Boltzmann equation in r2SCAN+U run on cubic LiTlFe₄O₈ (F4̄3m), temperature: 300, grain: 50 (remark: without scattering by spins) finished: average lattice thermal conductivity at 300 K from the Boltzmann transport equation with r2SCAN+U = 6.82 W/(m K), r2SCAN+U BTE phonon thermal conductivity κph in the direction of poorest heat conduction at 300 K = 6.82 W/(m K), κL,max/κL,min at 300 K from the r²SCAN+U phonon BTE = 1.00, r2SCAN+U direction-averaged lattice thermal conductivity κL for 50 nm grains at 300 K = 3.6 W/(m K)